[r²SCAN] Hf16C15 in R-3m: formation energy per atom = -1.06 eV per atom
[r²SCAN] F1 Mg1 O5 Sr2 Ta1 in Cm, #8: formation energy per atom = -3.38 eV per atom
[r²SCAN] C11b Cr2Al in I4/mmm, #139: formation energy per atom = 0.03 eV per atom [measured: formation enthalpy -32.7 kJ/mol (C11)]
[r²SCAN] Ge2 Pd8 Sn1 in C2/m, #12: formation energy per atom = -0.46 eV per atom
[r2SCAN+U+rVV10] Cl5 Fe1 K1 Li1 in C2/c, #15: formation energy per atom = -1.58 eV per atom
[r2SCAN-L] ordered Hf0.5Ti0.5SeTe in P2/m, #10 (remark: doubtful: it includes the strain energy of another functional's geometry): formation energy per atom = -1.10 eV per atom
[r²SCAN] K1 O14 P4 Ru2 in P-1, #2: formation energy per atom = -2.03 eV per atom
[r²SCAN] Cu2AlInO4 in R-3m: formation energy per atom = -1.70 eV per atom
[r2SCAN+rVV10] C19H19NO in Cc, #9: formation energy per atom = -0.07 eV per atom
[vdW-DF-cx] Mo3Pt2Cu3 in R32 (remark: doubtful: it includes the strain energy of another functional's geometry): formation energy per atom = 0.11 eV per atom
[r²SCAN] CaAgGe2 in P21/m: formation energy per atom = -0.38 eV per atom
[MACE-MPA-0 (machine-learned potential)] Al1 As1 O6 Sr2 in Fm-3m, #225: formation energy per atom = -2.58 eV per atom